First-principles data

1. SrCaBiCmO6 (P-1): DFT (r2SCAN) energy above the hull (EAH) 17 meV/atom, cohesive energy Ec 5.26 eV/atom, D_calc 7.58 g/cm^3, M_tot 0.00 μB per formula unit, E_form (SOC) -2.507 eV/atom
2. F-43m CuBr(110) on P-4m2 AlInAs2(100) [zincblende (110)], fit 3: hybrid DFT (HSE06) (remark: this method missed its lab check) barrier height for holes going from CuBr to AlInAs2 -0.43 eV, barrier height for electrons going from AlInAs2 to CuBr 0.34 eV
3. BeCdSi2P4 (I-4): DFT (r2SCAN) per-axis rms displacement of Be atoms from equilibrium at 298 K 0.094 Å, per-axis rms displacement of Cd atoms from equilibrium at 298 K 0.094 Å, per-axis rms displacement of Si atoms from equilibrium at 298 K 0.076 Å, per-axis rms displacement of P atoms from equilibrium at 298 K 0.078 Å
4. HfNiIrGa (I-4m2): DFT (r2SCAN) abs(CQ) for Ni 21.2 MHz, highest nuclear quadrupole resonance frequency of nickel 10.6 MHz, Vzz(Ga) 3.07 ×10²¹ V/m², asymmetry parameter of the electric field gradient at Ga 0.00, abs(CQ) for Ga 12.7 MHz, highest nuclear quadrupole resonance frequency of gallium 6.34 MHz
5. CdSe (000-1)/ZrTe3 interface: r2SCAN with HSE06 band edges (remark: this method failed its lab check) Schottky barrier height for electrons 0.41 eV, Schottky barrier height for holes 1.01 eV
6. La2Pt2Ag3 (C2/m): DFT (r2SCAN) bare intraband plasma frequency ħω_p 3.72 eV, smallest eigenvalue of the unscreened plasma frequency tensor 2.98 eV, energy of the lowest-lying plasmon 10.67 eV, αs (opaque sample) 45 %, daylight transmission at 10 nm thickness 35 %, hyperbolic bandwidth 0.00 eV
7. Ca3SnH2 (Cmcm): HSE06 with spin–orbit coupling undoped electrical conductivity over relaxation time along the a axis at 300 K 9.2e-05 ×10¹⁸ per Ω m s, undoped electrical conductivity over relaxation time along the a axis at 600 K 0.030 ×10¹⁸ per Ω m s, undoped electrical conductivity over relaxation time along the a axis at 900 K 0.25 ×10¹⁸ per Ω m s, undoped conductivity σ along lattice vector b divided by scattering time τ at 300 K 3.1e-05 ×10¹⁸ per Ω m s, undoped conductivity σ along lattice vector b divided by scattering time τ at 600 K 0.014 ×10¹⁸ per Ω m s, undoped conductivity σ along lattice vector b divided by scattering time τ at 900 K 0.16 ×10¹⁸ per Ω m s
8. a-Nb–Ta–O (14.6 at.% Nb, 14 at.% Ta and 71.4 at.% O): r2SCAN+rVV10 (remark: a learned potential made the glass) mean Born effective charge of niobium 6.24 e, mean Born effective charge of oxygen -2.51 e, mean Born effective charge of tantalum 6.30 e
9. MgGaAl4 (Cmmm): DFT (r2SCAN) lightness (L*) 95, CIELAB a* (+ red, − green) -1, b* coordinate in CIELAB colour space -2, metric chroma C*ab 2
10. La4Os6O19 (I23): DFT (r2SCAN) ratio of bulk modulus to shear modulus 2.18, longitudinal sound velocity 5.08 km/s, transverse sound velocity 2.71 km/s, average speed of sound 3.03 km/s, Debye temperature TD 386 K, κph,min 1.1 W m⁻¹ K⁻¹
11. Sc5As4Te (Immm): DFT (r2SCAN) Vzz(Te) -6.16 ×10²¹ V/m², asymmetry parameter of the electric field gradient at Te 0.50
12. BaZnIrO5 (C2/c): DFT (r2SCAN) mh* along b 2.7 m₀, effective mass of holes in the a direction 5.2 m₀, mh* (⊥ ab plane) 23 m₀
13. In2Te2Se (Cc), at 600 K: r2SCAN+rVV10 frequency at which the normalised accumulated lattice thermal conductivity reaches 50% 22 cm-1, frequency at which the normalised accumulated lattice thermal conductivity reaches 90% 42 cm-1
14. BiTeSe3 (P2_1/m), hole carriers: HSE06 with spin–orbit coupling thermoelectric power (TEP) at 900 K with doping of 1e+18 per cubic centimetre -3 uV/K, thermoelectric power (TEP) at 900 K with doping of 1e+19 per cubic centimetre -3 uV/K, thermoelectric power (TEP) at 900 K with doping of 1e+20 per cubic centimetre -3 uV/K, thermoelectric power (TEP) at 900 K with doping of 1e+21 per cubic centimetre -5 uV/K
15. KHf2GeTe2 (P6_3/mmc): r2SCAN+rVV10 shear modulus G 34 GPa, Young modulus 85 GPa
16. Ti3Pd2In2 (R-3m): DFT (r2SCAN) average atomic basin volume of titanium from Bader analysis 12.9 Å³, average atomic basin volume of palladium from Bader analysis 21.5 Å³, average atomic basin volume of indium from Bader analysis 20.4 Å³
17. Cs4AuSF (I4mm): r2SCAN+rVV10 electron effective mass 0.83 m₀
18. triclinic samarium borate: DFT (r2SCAN) first moment of the normalized samarium partial phonon density of states 143 cm-1, first moment of the normalized boron partial phonon density of states 900 cm-1, first moment of the normalized oxygen partial phonon density of states 483 cm-1
19. BS (boron monosulfide) (Fmm2): HSE06+D3 cell volume per atom 13.9 A^3/atom
20. NaBaBi (P4/nmm): vdW-DF3-opt2 formation energy per atom -0.81 eV/atom
21. ZnBe2S3 (Fdd2), N incorporated on the S sublattice, site 16b at 0.02 0.42 0.62: r2SCAN with HSE06 band edges acceptor ionization energy (-/0) 0.54 eV, (-/0) charge transition level below the CBM 3.56 eV
22. C11H11N3 (C2): r2SCAN+rVV10 electron effective mass 4.40 m₀
23. NaAg2InCl6 (R3): r2SCAN+rVV10 valence-band separation Ev1 − Ev2 0.00 eV
24. a-Sr–Zr–O (20 at.% Sr, 20 at.% Zr and 60 at.% O): r2SCAN+rVV10 (remark: a learned potential made the glass) harmonic lattice specific heat CV at 100 K 0.206 kJ/(kg K), harmonic lattice specific heat CV at 150 K 0.299 kJ/(kg K), harmonic lattice specific heat CV at 200 K 0.365 kJ/(kg K), harmonic lattice specific heat CV at 250 K 0.412 kJ/(kg K), harmonic lattice specific heat CV at 300 K 0.444 kJ/(kg K), harmonic lattice specific heat CV at 400 K 0.483 kJ/(kg K)
25. Sr4Sn3VO12 (Fmmm): r2SCAN+U average atomic basin volume of strontium from Bader analysis 16.4 Å³, average atomic basin volume of tin from Bader analysis 9.1 Å³, average atomic basin volume of vanadium from Bader analysis 6.8 Å³, average atomic basin volume of oxygen from Bader analysis 13.2 Å³
26. β-indium sulfide: DFT (r2SCAN) percent expansion of the a axis for 1% volume expansion 0.33, percent expansion of the c axis for 1% volume expansion 0.34
27. Hf5Si4 (P6_3/mcm): DFT (r2SCAN) D(EF) with spin-orbit interaction 0.36 per eV per atom, cohesive energy Ec including the spin-orbit interaction 6.17 eV/atom
28. BaCuSn (C2/m): DFT (r2SCAN) elastic stiffness C46 9.4 GPa
29. FeTa3S6 (P6322), (10-10) surface, ending in half a plane of Ta2S4 over FeTa2S4: DFT (r2SCAN) workfunction 4.41 eV
30. N2TeSe2 (C2/m): hybrid DFT (HSE06) calculated direct gap Eg^dir 1.50 eV, calculated Eg (with SOC) 0.77 eV, calculated lowest direct energy gap with spin–orbit effects 1.35 eV
31. Y5NS5 (C2/m): DFT (r2SCAN) ρλ product along the least favorable axis 28.8 ×10⁻¹⁶ Ω m²
32. Sc5ZrSb6 (C2/m): DFT (PBEsol) (remark: without LO-TO splitting) top zone-centre optical mode 232 cm-1